Computed values

triclinic SeF [P1] was studied in HSE06, where its theoretical VBM–CBM gap equals 1.9 eV. orthorhombic PtGeSe [Pca2₁] was studied in DD-r2SCANH with spin-orbit coupling, where its theoretical VBM–CBM gap equals 0.8 eV. Within HSE06, orthorhombic ZrGeTe₃ [Pnma] is found to have a theoretical VBM–CBM gap of 0.4 eV. Within r2SCAN, ZnTiF6 [Fm-3m] is found to have a theoretical VBM–CBM gap of 4.7 eV.